[DFT (r2SCAN)] Y7LaO12 in C2/c: gravimetric heat capacity (T = 300 K) = 0.432 J/g·K
[HSE06+D3] C4H12CuN2O4 in P21/c, at 2 GPa: net magnetization = 0.04 μ_B/atom
[r2SCAN+rVV10] La6AsP2Te3 in C2/m: reflectance at 450 nm = 28 %, reflectance at 550 nm = 27 %, reflectance at 633 nm = 20 %, reflectance at 650 nm = 19 %
[r2SCAN+rVV10 shifted to the HSE06 gap] C28H12F4N4O2S2 in P-1: computed energy difference ΔE (absorption onset minus band gap) = 0.03 eV, ideal solar cell efficiency for a 0.5 μm thick absorber with direct absorption only = 21.0 %